orthorhombic Y₂Cu₃Al [Fmmm]; r2SCAN; bare intraband plasma frequency ħω_p: 4.53 eV; smallest eigenvalue of the unscreened plasma frequency tensor: 4.31 eV; lowest bulk plasmon energy: 12.86 eV; plasmonic quality factor −ε1/ε2 at 633 nm: 1.5; solar absorptance of an opaque sample: 29 %; visible light transmission (VLT) through a 10 nm film: 50 %
tetragonal BaSr₂CoO₅ [I4/mcm]; r2SCAN+U and HSE06; highest polar longitudinal optical phonon frequency: 746 1/cm
trigonal ordered Ba₀.₅Ca₀.₅CuZn [P-3m1]; r2SCAN; hyperbolic bandwidth: 0.00 eV; mean ε2 over 800–2500 nm (interband only, no Drude term): 33
rhombohedral Ru₂O₃F₃ [R-3]; r2SCAN; splitting between the top valence band and the next same-spin band: 0.08 eV
monoclinic SnNbF₇ [P2₁/m], n-type carriers; HSE06 + SOC (remark: The electrons are so heavy that they may hop rather than move in bands, which the calculation assumes); thermoelectric power (TEP) at 900 K with doping of 1e+18 per cubic centimetre: -847 uV/K; thermoelectric power (TEP) at 900 K with doping of 1e+19 per cubic centimetre: -649 uV/K; thermoelectric power (TEP) at 900 K with doping of 1e+20 per cubic centimetre: -450 uV/K; thermoelectric power (TEP) at 900 K with doping of 1e+21 per cubic centimetre: -251 uV/K
tetragonal Na₅LuMo₄O₁₆ [I4₁/a]; r2SCAN; hole effective mass in the ab plane: 12 m_e; hole effective mass along c: 14 m_e
monoclinic Na₃Mn₂TaSe₆ [C2/m]; HSE06; computed Eg (direct): 1.15 eV; computed Eg^SOC: 1.09 eV
orthorhombic Y₂Pd₃ [Cmce]; r2SCAN; interband part of Im ε(ω) at a photon energy of 3 eV: 13; interband part of Im ε(ω) at a photon energy of 5 eV: 7.7
AlGaAs (81.25% Al)/AlGaAs (93.75% Al) heterojunction, pseudomorphic on GaAs(001); HSE06 + SOC; conduction band lineup (Al₀.₉₃₇₅Ga₀.₀₆₂₅As measured from Al₀.₈₁₂₅Ga₀.₁₈₇₅As): -0.071 eV; valence band lineup (Al₀.₈₁₂₅Ga₀.₁₈₇₅As measured from Al₀.₉₃₇₅Ga₀.₀₆₂₅As): 0.072 eV; computed band gap of Al₀.₈₁₂₅Ga₀.₁₈₇₅As: 1.967 eV; computed band gap of Al₀.₉₃₇₅Ga₀.₀₆₂₅As: 1.968 eV
orthorhombic SbO(AsO₄) [P2₁2₁2₁], F atom occupying an O lattice site (F(O)), site 4a at 0.08 0.82 0.03, in the growth that favours it most; r2SCAN with HSE06 band edges (remark: further charges may be stable); formation energy at the VBM for charge state +1: -2.47 eV; formation energy at the VBM for charge state -1: 5.41 eV
In2Ga3P4As [R3m]; r2SCAN; cell volume per atom: 23 Å^3/atom
monoclinic Li₄FeZrO₆ [C2]; r2SCAN+U; enthalpy of formation: -2.4 eV atom⁻¹
tetragonal Mg₂As [I4/mmm]; r2SCAN; minimum Mg–As interatomic distance: 2.66 Å
tetragonal Ni₁₅AlSi₄ [P4/mmm]; r2SCAN; Vzz at the Al nucleus: 0.12 ×10²¹ V/m²; EFG asymmetry (Al): 0.00; absolute value of the nuclear quadrupole coupling constant of aluminum: 0.415 MHz; position of the highest-frequency peak in the aluminum NQR spectrum: 0.125 MHz
tetragonal ZrV₂Al₂ [P4/mbm]; MACE-MPA-0 (machine-learned potential); cell volume per atom: 16 Å^3/atom
tetragonal Sr₂PdGa₃Al₄ [P-4m2]; r2SCAN; K0: 66 GPa
FeSi-type PdAl, Pt atom occupying a Pd lattice site (Pt(Pd)), 1 in 16; r2SCAN; electronic density of states near the Fermi level (within about 0.4 eV): 0.258 states/eV per atom
tetragonal LaMgZnIn₂ [I-4m2]; r2SCAN; Vzz at the La nucleus: 7.14 ×10²¹ V/m²; EFG asymmetry (La): 0.00; absolute value of the nuclear quadrupole coupling constant of lanthanum: 35.6 MHz; position of the highest-frequency peak in the lanthanum NQR spectrum: 7.62 MHz; Vzz at the Mg nucleus: -1.08 ×10²¹ V/m²; EFG asymmetry (Mg): 0.00
Sc2NiAg [P4/mmm]; r2SCAN; superconducting critical temperature Tc at μ* = 0.10: 1.4 K; superconducting critical temperature Tc at μ* = 0.16: 0.41 K
trigonal ordered CdTe₀.₅S₀.₅ [P3m1]; HSE06; computed Eg: 0.9 eV
tetragonal Zr₂PdCu₃In₂ [P-4m2], neutral antisite Zr on the In sublattice (Zr(In)), 32-atom cell, from the pure elements; PBEsol; E_f: 1.2 eV
monoclinic RhSi₃P₃(101) surface [P2₁], Si termination above 2 P, from the bulk band edges; r2SCAN; surface electron affinity χ: 4.1 eV
orthorhombic La₂PuS₅ [Pnma]; r2SCAN; Pu local moment: 4.01 Bohr magnetons
Ge2SiS4 [P21/c], N on S's site, site 4e at 0.19 0.62 0.71; r2SCAN+rVV10 with HSE06 band edges; (0/-) CTL above the VBM: 0.90 eV; (0/-) CTL below the CBM: 2.14 eV
hexagonal LaPd₆Ge₄ [P-6m2]; r2SCAN; color coordinate L*: 76; color coordinate a*: -1; CIE b*: 3; chroma in the CIE L*a*b* colour space: 3
tetragonal BaYCuCoO₅ [P4mm], at 300 K; r2SCAN+U; median phonon group velocity (heat-carrying modes, minimum-κ direction): 2.0 km s⁻¹; median τph (heat carriers, lowest-κ direction): 15 ps
OsO3F2 [P21/c], at 300 K; r2SCAN+rVV10; phononic part of the thermal conductivity for heat flow along the crystallographic a axis: 0.78 W m⁻¹ K⁻¹; κL along b: 1.8 W m⁻¹ K⁻¹; lattice thermal conductivity along the c axis: 0.85 W m⁻¹ K⁻¹
hexagonal CaAgP [P-62m], antisite Ag on the Ca sublattice (Ag(Ca)); HSE06; (0/-) CTL above the VBM: 0.02 eV; (0/-) CTL below the CBM: 0.13 eV
tetragonal Sc₃NiIn₂ [P4/mmm]; r2SCAN; magnetic moment: 0.1 μ_B/atom
monoclinic In₂SnBr₄ [C2/m]; PET-OMat-S (machine-learned potential) (remark: without LO-TO splitting); maximum zone-center phonon frequency (no LO-TO splitting): 118 1/cm
amorphous HfNbTaOx (Hf:Nb:Ta = 50:37:13); r2SCAN+rVV10 (remark: a learned potential made the glass); 300 K min. thermal conductivity (Cahill-Pohl): 0.81 W m⁻¹ K⁻¹; Cahill–Pohl κ_min in the high-temperature limit: 0.88 W m⁻¹ K⁻¹; longitudinal elastic wave speed: 4.35 km s⁻¹; S-wave velocity: 2.37 km s⁻¹
Cu2CdGeTe2Se2 [C2], Mg on Cu's site, in the growth that favours it most; r2SCAN+rVV10 with HSE06 band edges; energy of defect formation with the Fermi level at the gap centre: 0.79 eV